First-principles data

Boltzmann equation in r²SCAN+U+rVV10, with Ir's mass set to 117 gives monoclinic Br6 Fe1 Ir1 in C2 (temperature: 300, mass of: Ir, mass: 117.0) (remark: without scattering by spins) an average lattice thermal conductivity at 300 K (BTE, r2SCAN+U) with the atomic mass of one element changed of 2.91 W/mK, a maximum directional κ_lat at T = 300 K from the phonon BTE with r²SCAN+U force constants and an artificial mass for one element of 4.01 W/mK, a r2SCAN+U BTE phonon thermal conductivity κph in the direction of poorest heat conduction at 300 K, with one element's atomic mass changed of 0.84 W/mK, a lattice thermal conductivity anisotropy ratio κ_max/κ_min at 300 K (BTE, r2SCAN+U, one element's mass changed) of 4.78, a r2SCAN+U BTE mean phonon thermal conductivity κph at 300 K with no isotope disorder and the mass of one element substituted of 2.93 W/mK and a κ_lat(300 K) along the a axis from the BTE with r2SCAN+U force constants and mass substitution on one element of 4.01 W/mK.